DFT results

crystal & symmetry & functional & result \\
\hline
Cu₈Ge & I4/mmm, no. 139 & GGA-PBEsol & cell volume V 213.0 Å³; number of atoms in the cell 18 \\
AgH4InO4 & P2/m & SevenNet-l3i5+D3(BJ) (machine-learned potential) & volume of the unit cell 101.4 Å³; number of formula units Z 1 \\